Simulation summary

- cubic Si(110) with an orthorhombic Ru5Si3(010) overlayer: r²SCAN+rVV10 minimum atom–atom distance between film and substrate 2.32 Å, interfacial dipole shift -0.568 eV
- cubic GaP(110) with an orthorhombic Nb3B4(001) overlayer: r²SCAN+rVV10 minimum atom–atom distance between film and substrate 2.43 Å, interfacial dipole shift -1.09 eV
- trigonal Ho2O2Se(0001) with a cubic Co2MnSi(111) overlayer: r²SCAN+rVV10 minimum atom–atom distance between film and substrate 1.91 Å, interfacial dipole shift 1.08 eV
- high-temperature BaSiO3(001) with a cubic NiAl(110) overlayer: r²SCAN+rVV10 minimum atom–atom distance between film and substrate 1.85 Å, interfacial dipole shift 2.51 eV
- hexagonal GaS(0001) with a CuAu-I-type MnPt(110) overlayer: r²SCAN+rVV10 minimum atom–atom distance between film and substrate 2.39 Å, interfacial dipole shift 0.25 eV
- pyrochlore-type La2Zr2O7(110) with a cubic ErSb(100) overlayer: r²SCAN+rVV10 minimum atom–atom distance between film and substrate 2.09 Å, interfacial dipole shift 1.11 eV
- tetragonal BiOBr(001) with a cubic MgPd(100) overlayer: r²SCAN+rVV10 minimum atom–atom distance between film and substrate 2.55 Å, interfacial dipole shift 0.0396 eV
- P-31m Ta2N(0001) on I41/amd ThSiO4(110): r²SCAN+rVV10 minimum atom–atom distance between film and substrate 2.00 Å, interfacial dipole shift 1.21 eV
- t-ZrO2(101) with a trigonal PtSe2(0001) overlayer: r²SCAN+rVV10 minimum atom–atom distance between film and substrate 3.00 Å, interfacial dipole shift -0.451 eV
- wolframite-type InNbO4(010) with a hexagonal NiAs(10-10) overlayer: r²SCAN+rVV10 minimum atom–atom distance between film and substrate 1.91 Å, interfacial dipole shift 0.10 eV
- cubic ZnS(110) with an orthorhombic Pd3Te2(010) overlayer: r²SCAN+rVV10 minimum atom–atom distance between film and substrate 2.58 Å, interfacial dipole shift -0.364 eV
- Fm-3m Cu(110) on I4/m XeIF7(112), fit 4: r²SCAN+rVV10 minimum atom–atom distance between film and substrate 1.95 Å, interfacial dipole shift -1.40 eV